Computed values

Crystal; Space group; System; Functional; Remark; Result
Y₅ZrSb₆; C2/m; -; r2SCAN+rVV10; -; C46 23.1 GPa
LaMg₂Au₄Al; R-3m; -; r²SCAN; -; "λ at the reflectance dip 540 nm; reflectance at the dip 62 %"
CsCl-type CuBe; -; -; r2SCAN, from the Fermi surface; -; average plasma frequency 9.73 eV
Sc3BO6; Cmc21; -; r²SCAN; -; "average second-order on-site IFC of Sc atoms 260 N/m; average second-order on-site IFC of B atoms 414 N/m; average second-order on-site IFC of O atoms 253 N/m"
Sr₂PdAuAs₂; P-6m2; -; PBEsol+SOC; -; "electrical resistivity along the a axis at 300 K 13 uOhm cm; resistivity parallel to c at 300 K 1500 uOhm cm"
CsLa₂CuSe₃S; Cmcm; -; r2SCAN+rVV10 shifted to the HSE06 gap; -; "refractive index at 589 nm for light polarized along a 2.66; index of refraction along b at a wavelength of 589 nm 2.54; n_c(589 nm) 2.70"
BaLaCd₂Zn₂; P-3m1; -; r²SCAN; -; "volumetric mass density 6.226 g/cm³; mean distance to the closest neighbouring atom 3.049 Å; a-axis length 4.911 Å; lattice parameter c 8.067 Å; ⟨d⟩ from the Cd site to its 3 NNs 2.837 Å"
RaAg2SnS4; I222; (010) surface, 10.8 Å film; HSE; -; E_vac − E_VBM 6.11 eV
Cs₂GeF₂Cl₄; I4/mmm; (001) biaxial strain, ε = +1%; DFT-LDA; -; "E_strain 0.370 meV atom⁻¹; mean in-plane normal stress in the tension-positive convention 0.229 GPa"
low-temperature V₃O₅; -; -; r2SCAN+U and PBEsol+U; -; static dielectric constant ε_0 20.6
ScHf₃Zn₈; P3m1; -; r²SCAN; -; "average Bader charge of Sc 1.41 e; average Bader charge of Hf 1.05 e; average Bader charge of Zn -0.57 e"
Ga₃Al₂BAs₆; P3m1; (0001) biaxial strain, ε = -0.8%; HSE; -; calculated VBM–CBM gap 0.74 eV
Zr₂FeZn; P4/mmm; -; r²SCAN; -; atomic volume 17.7 Å^3/atom
LiNi₂P₂; I4/mmm; -; r²SCAN; -; "main component V_zz of the EFG tensor at Li -0.03 ×10²¹ V/m²; main component V_zz of the EFG tensor at Ni 0.72 ×10²¹ V/m²; EFG asymmetry parameter η at the Ni site 0.00; absolute value of the nuclear quadrupole coupling constant of nickel 2.82 MHz; position of the highest-frequency peak in the nickel NQR spectrum 1.41 MHz; main component V_zz of the EFG tensor at P 3.09 ×10²¹ V/m²"
CaY2ZrO6; R3; -; HSE; -; atomic volume 14.0 Å^3/atom
CsIF8; P4/nmm; -; r²SCAN; -; heat of formation -1.81 eV/atom
YScSi2; Amm2; -; r²SCAN; -; bulk modulus B 98 GPa
CaZn₇Te₈O₃₂; C2; -; r2SCANh; -; calculated VBM–CBM gap 2.74 eV
stannite Cu2CdGeSe4; I-42m; -; HSE; -; atomic volume 23.4 Å^3/atom
NaNbVI₆; P4₂/m; -; r²SCAN; -; "highest magnetic moment on any atom 2.53 μ_B; magnetisation μ_0M 0.18 T; FM stabilisation energy against the most favourable competing order 2 meV per magnetic atom"
Ti₄PdZn₃; Pmma; -; r²SCAN; -; total magnetic moment per atom 0.00 Bohr magnetons per atom
Pbcn V2C(010) on Fm-3m Co(111); -; -; r2SCAN+rVV10; -; "work of separation per unit area 4.73 J/m^2; minimum interfacial distance 1.99 Å; Φ(V₂C) − Φ(Co) -1.47 eV"
wurtzite BeS; P63mc; at 600 K; r²SCAN; -; "third- to second-order force ratio F_3/F_2 in percent at classical thermal displacements 21; four-phonon scattering as a percentage of all scattering of heat-carrying phonons 11; coherences' conductivity κ_C as a percentage of total lattice thermal conductivity 0.00"
ZrAs₂; Pnma; (101) surface plane; r²SCAN; -; work function φ 4.05 eV
InGaN₂(010) (Pmc2₁) [wurtzite (10-10)]/Tb₂O₂Te(101) (I4/mmm) interface; -; -; r2SCAN+rVV10 with HSE06 band edges; 4f levels left out; "valence band offset ΔE_v (positive if lower in Tb₂O₂Te) -1.26 eV; conduction band offset ΔE_c (positive if lower in Tb₂O₂Te) -1.43 eV"
Ca₃Ga₃Al; C2/m; -; r²SCAN; -; "bare conduction-electron plasma energy E_p 2.86 eV; unscreened plasma energy (minimum over polarisation directions) 2.34 eV; lowest plasmon frequency 12.48 eV; plasmonic quality factor −ε_1/ε_2 at 633 nm 0.06; solar absorptance α_s (opaque) 45 %; fraction of daylight transmitted by a 10-nm-thick film 26 %"
Sr₂Mn₂SnO₈; C2/m; absolute temperature 600 K; r2SCAN+U; -; "third- to second-order force ratio F_3/F_2 in percent at classical thermal displacements 20; four-phonon scattering as a percentage of all scattering of heat-carrying phonons 5; coherences' conductivity κ_C as a percentage of total lattice thermal conductivity 8"
Ca₅Ga₂P₆; Pbam; -; r²SCAN; -; "P–P nearest-neighbor distance 2.25 Å; Ga–P nearest-neighbor distance 2.37 Å; Ca–P nearest-neighbor distance 2.90 Å"
YNiIr₂Al₄; R-3m; -; r²SCAN; -; "DOS at E_F with SOC 0.47 per eV per atom; cohesive energy with SOC 5.28 eV/atom"
BaCo₂(PO₄)₂; P-3; -; r2SCAN+U and HSE06; -; "high-frequency relative permittivity 2.60; phonon contribution to the static permittivity 6.15; index of refraction 1.61; birefringence 0.004; sub-bandgap reflectance 0.055; clamped-ion polarisability 16.6 Å³ per formula unit"
NbW₃Se₅Te₃; Cm; neutral Te vacancy (VTe) (site 3 of 3), 24-atom supercell, referenced to the pure elements; rev-vdW-DF2; doubtful: it includes the strain energy of another functional's geometry; formation energy E_f 2.25 eV
Ni2IrPt2; R-3m; -; r²SCAN; -; "Drude plasma frequency 6.22 eV; square root of the mean-square Fermi velocity 3.94 ×10⁵ m/s; ρ·λ 6.39 ×10⁻¹⁶ Ω m²; smallest intraband plasma frequency 3.51 eV; maximum plasma frequency 7.20 eV; product of bulk resistivity and mean free path (ρ_0λ) along the optimal axis 4.83 ×10⁻¹⁶ Ω m²"